DFT results

r²SCAN+U run on SrCu3Ti4O12 (Im-3) finished: unit cell volume = 411.2 Å³, number of atoms in the cell = 40
vdW-DF-C09 run on InPN2 (P3m1, trigonal) finished: unit cell volume (Z = 1) = 55.92 Å³
r²SCAN+rVV10 run on Cs2KTe3 (Cmcm) finished: unit cell volume = 1138 Å³, number of formula units Z = 4
PBE run on Pb2SnTiO6 (P4/mmm, tetragonal) finished: unit cell volume (Z = 1) = 132.0 Å³
r2SCAN run on Mo4GaGeC2 (P-6m2, hexagonal) finished: unit cell volume = 106.2 Å³, number of formula units Z = 1, volume per atom = 13.28 Å³
HSE06 run on Cs2Ca2H2Cl3F (Fmmm) finished: unit cell volume = 1032 Å³, number of atoms in the cell = 40
MACE-MPA-0 (machine-learned potential) run on Cu5Ga (Cmmm, orthorhombic) finished: unit cell volume = 149.3 Å³, number of formula units Z = 2
PBEsol run on MgHfO3 (R32) finished: unit cell volume (hexagonal axes, Z = 6) = 361.8 Å³, volume per atom = 12.06 Å³